BaCaIn4Se8 [Fddd, no. 70] / HSE06 / cell volume 6722 Å³ / number of formula units Z 16 / volume per atom 30.01 Å³
Li2BaS2 [I4/mmm, no. 139] / PET-OMat-S (machine-learned potential) / cell volume 206.2 Å³ / number of formula units Z 2
Rb2NiBr4Cl2 [I4/mmm, no. 139] / r2SCAN+U+rVV10 / cell volume (18 atoms) 497.7 Å³ / volume per atom 27.65 Å³
HfNb2Mn [Immm, no. 71] / MACE-MPA-0 (machine-learned potential) / cell volume (Z = 2) 136.1 Å³